Simulation summary

| compound | symmetry | measured | theory | heat of formation [eV atom⁻¹] |
|---|---|---|---|---|
| barium iridium telluride BaIrTe₃ | Pc | - | r2SCAN meta-GGA | -0.94 |
| cesium sodium neptunium sulfide Cs₂Na₂NpS₄ | C2/m | - | r2SCAN+rVV10 | -1.55 |
| scandium molybdenum nitride Sc₂MoN | P2₁/m | - | r2SCAN meta-GGA | -0.85 |
| calcium tungsten indium arsenide Ca₃WInAs₅ | Cm | - | r2SCAN meta-GGA | -0.76 |
| tin hafnium oxide SnHfO₃ | R3m | - | RPA@r2SCAN | -2.70 |
| CHP₅O₃ | Cc | - | rVV10 | -0.62 |
| As3 Ca6 Cu6 P1 Sb2 | P6̄ | - | PET-OMAD-S (machine-learned potential) | -0.73 |
| ZrTiAu6 | C2/m | - | r2SCAN meta-GGA | -0.40 |
| K2LaYTe4 | P2/m | - | r2SCAN+rVV10 | -1.70 |
| yttrium iridium germanide Y₂IrGe₆ | Cmce | - | r2SCAN meta-GGA | -0.63 |
| silicon carbide | P6₃ | SiC (phase not stated): formation enthalpy -0.338 eV/atom (298 K, marked uncertain) | HSE06 hybrid DFT | -0.24 |
| titanium manganese germanide TiMn₆Ge₆ | P6/mmm | - | r2SCAN meta-GGA | -0.22 |